First-principles data

At the DFT (r2SCAN) level, ordered LaCo2Ga0.5Al0.5 [#164] shows an ε″ (interband, 3 eV) of 12 and an ε″ (interband, 5 eV) of 6.3.
According to DFT (r2SCAN), Au2GeBi [R3m] has an ε″ (interband, 0.5 eV) of 68, an ε″ (interband, 0.75 eV) of 82, an ε″ (interband, 1 eV) of 50, an ε″ (interband, 1.25 eV) of 45, an ε″ (interband, 1.5 eV) of 40 and an ε″ (interband, 2 eV) of 25.
At the DFT (r2SCAN) level, ScHfFeCu [P4mm] shows an ε″ (interband, 0.5 eV) of 33, an ε″ (interband, 0.75 eV) of 30, an ε″ (interband, 1 eV) of 20, an ε″ (interband, 1.25 eV) of 16, an ε″ (interband, 1.5 eV) of 16 and an ε″ (interband, 2 eV) of 13.
According to DFT (r2SCAN), Mg6PdZn5 [#10] has an ε″ (interband, 0.5 eV) of 133, an ε″ (interband, 0.75 eV) of 80, an ε″ (interband, 1 eV) of 55, an ε″ (interband, 1.25 eV) of 50, an ε″ (interband, 1.5 eV) of 33 and an ε″ (interband, 2 eV) of 14.
According to DFT (r2SCAN), Co4Ge4Sn2Y [#121] has an ε″ (interband, 3 eV) of 17 and an ε″ (interband, 5 eV) of 13.
According to DFT (r2SCAN), FePd2Pt [#123] has an ε″ (interband, 3 eV) of 12 and an ε″ (interband, 5 eV) of 5.2.
At the r2SCAN+rVV10 level, KSe2Yb [#166] shows an ε″ (interband, 3 eV) of 1.2 and an ε″ (interband, 5 eV) of 3.9.
At the DFT (r2SCAN) level, La3Ni8Zn [#160] shows an ε″ (interband, 3 eV) of 17 and an ε″ (interband, 5 eV) of 10.
At the DFT (r2SCAN) level, Ge4Pt3Y2Zn [#115] shows an ε″ (interband, 0.5 eV) of 47, an ε″ (interband, 0.75 eV) of 42, an ε″ (interband, 1 eV) of 28, an ε″ (interband, 1.25 eV) of 17, an ε″ (interband, 1.5 eV) of 13 and an ε″ (interband, 2 eV) of 13.
According to DFT (r2SCAN), InPt2RhY3Zn2 [#38] has an ε″ (interband, 0.5 eV) of 96, an ε″ (interband, 0.75 eV) of 54, an ε″ (interband, 1 eV) of 30, an ε″ (interband, 1.25 eV) of 24, an ε″ (interband, 1.5 eV) of 19 and an ε″ (interband, 2 eV) of 11.
At the DFT (r2SCAN) level, BPt2 [#14] shows an ε″ (interband, 3 eV) of 11 and an ε″ (interband, 5 eV) of 9.2.
At the DFT (r2SCAN) level, MnPd4PtAs [P4/mmm] shows an ε″ (interband, 0.5 eV) of 26, an ε″ (interband, 0.75 eV) of 27, an ε″ (interband, 1 eV) of 35, an ε″ (interband, 1.25 eV) of 35, an ε″ (interband, 1.5 eV) of 32 and an ε″ (interband, 2 eV) of 25.
At the DFT (r2SCAN) level, Ga3NiY2 [#156] shows an ε″ (interband, 0.5 eV) of 42, an ε″ (interband, 0.75 eV) of 47, an ε″ (interband, 1 eV) of 35, an ε″ (interband, 1.25 eV) of 27, an ε″ (interband, 1.5 eV) of 26 and an ε″ (interband, 2 eV) of 25.
At the DFT (r2SCAN) level, Mg6PdRh [#139] shows an ε″ (interband, 3 eV) of 8.2 and an ε″ (interband, 5 eV) of 2.8.
At the DFT (r2SCAN) level, Ga3Al [Cmmm] shows an ε″ (interband, 0.5 eV) of 220, an ε″ (interband, 0.75 eV) of 149, an ε″ (interband, 1 eV) of 88, an ε″ (interband, 1.25 eV) of 48, an ε″ (interband, 1.5 eV) of 29 and an ε″ (interband, 2 eV) of 12.
At the DFT (r2SCAN) level, Ca4In3Ge4 [C2/m] shows an ε″ (interband, 3 eV) of 16 and an ε″ (interband, 5 eV) of 5.9.
According to DFT (r2SCAN), CuIr3Mg4 [#139] has an ε″ (interband, 3 eV) of 8.3 and an ε″ (interband, 5 eV) of 6.3.
According to DFT (r2SCAN), Ca2PdPtZn [#44] has an ε″ (interband, 0.5 eV) of 31, an ε″ (interband, 0.75 eV) of 24, an ε″ (interband, 1 eV) of 24, an ε″ (interband, 1.25 eV) of 14, an ε″ (interband, 1.5 eV) of 12 and an ε″ (interband, 2 eV) of 10.
At the DFT (r2SCAN) level, Pd2Pt6Zn [#136] shows an ε″ (interband, 0.5 eV) of 168, an ε″ (interband, 0.75 eV) of 89, an ε″ (interband, 1 eV) of 55, an ε″ (interband, 1.25 eV) of 37, an ε″ (interband, 1.5 eV) of 30 and an ε″ (interband, 2 eV) of 19.
According to DFT (r2SCAN), Ni2RuSc3 [#123] has an ε″ (interband, 3 eV) of 13 and an ε″ (interband, 5 eV) of 12.
At the DFT (r2SCAN) level, Au7BiIn2 [#65] shows an ε″ (interband, 3 eV) of 8.4 and an ε″ (interband, 5 eV) of 5.0.
At the r2SCAN+rVV10 level, Pr3MnBi5 [P63/mcm] shows an ε″ (interband, 0.5 eV) of 63, an ε″ (interband, 0.75 eV) of 40, an ε″ (interband, 1 eV) of 20, an ε″ (interband, 1.25 eV) of 21, an ε″ (interband, 1.5 eV) of 23 and an ε″ (interband, 2 eV) of 21.
According to DFT (r2SCAN), Ga2Pd2Sm [#139] has an ε″ (interband, 0.5 eV) of 88, an ε″ (interband, 0.75 eV) of 52, an ε″ (interband, 1 eV) of 30, an ε″ (interband, 1.25 eV) of 18, an ε″ (interband, 1.5 eV) of 12 and an ε″ (interband, 2 eV) of 7.0.
According to r2SCAN+rVV10, BaBi3Zn [#31] has an ε″ (interband, 3 eV) of 14 and an ε″ (interband, 5 eV) of 5.9.
According to DFT (r2SCAN), Ti3Mn2Rh [P4/mmm] has an ε″ (interband, 3 eV) of 26 and an ε″ (interband, 5 eV) of 12.
According to DFT (r2SCAN), Ba2Rh3 [Cmce] has an ε″ (interband, 3 eV) of 14 and an ε″ (interband, 5 eV) of 5.8.
At the DFT (r2SCAN) level, Mg2PdPt9 [P4/mmm] shows an ε″ (interband, 3 eV) of 12 and an ε″ (interband, 5 eV) of 4.5.
According to DFT (r2SCAN), CGaTi3 [#47] has an ε″ (interband, 0.5 eV) of 36, an ε″ (interband, 0.75 eV) of 24, an ε″ (interband, 1 eV) of 20, an ε″ (interband, 1.25 eV) of 21, an ε″ (interband, 1.5 eV) of 23 and an ε″ (interband, 2 eV) of 21.
At the DFT (r2SCAN) level, ScZr2Sb2 [P4/mbm] shows an ε″ (interband, 0.5 eV) of 34, an ε″ (interband, 0.75 eV) of 37, an ε″ (interband, 1 eV) of 34, an ε″ (interband, 1.25 eV) of 28, an ε″ (interband, 1.5 eV) of 25 and an ε″ (interband, 2 eV) of 19.
At the DFT (r2SCAN) level, AlC2GeTi4 [#187] shows an ε″ (interband, 3 eV) of 14 and an ε″ (interband, 5 eV) of 11.
At the r2SCAN+rVV10 level, Zr2CBi2 [R-3m] shows an ε″ (interband, 3 eV) of 11 and an ε″ (interband, 5 eV) of 7.9.
At the r2SCAN+rVV10 level, LaAuSbS [R-3m] shows an ε″ (interband, 0.5 eV) of 6.2, an ε″ (interband, 0.75 eV) of 9.7, an ε″ (interband, 1 eV) of 16, an ε″ (interband, 1.25 eV) of 17, an ε″ (interband, 1.5 eV) of 11 and an ε″ (interband, 2 eV) of 8.4.